Simulation summary

According to PET-OMat-S (machine-learned potential), ordered In0.4Ga0.4Al0.2As [R3m, rhombohedral] has a volume of the conventional unit cell (hexagonal axes, 30 atoms) of 781.9 Å³.
According to MACE-MPA-0 (machine-learned potential), Hf3Sc2In3 [Immm, orthorhombic] has a unit cell volume of 353.9 Å³, a number of formula units Z of 2 and a volume per atom of 22.12 Å³.
At the DFT (r2SCAN) level, KNa5Be8O11 [P-1, triclinic] shows a volume of the unit cell (Z = 2) of 527.0 Å³.
According to HSEsol, LaIr2Ga2 [P4/nmm] has a unit cell volume of 184.2 Å³ and a number of formula units Z of 2.